DFT results

Within r²SCAN+rVV10, C8H9BrN2O4 in P-1 is found to have an average volume of carbon atoms by Bader partitioning of 8.5 Å^3, an average volume of hydrogen atoms by Bader partitioning of 5.7 Å^3, an average volume of oxygen atoms by Bader partitioning of 16.3 Å^3, an average volume of nitrogen atoms by Bader partitioning of 10.2 Å^3 and an average volume of bromine atoms by Bader partitioning of 34.3 Å^3.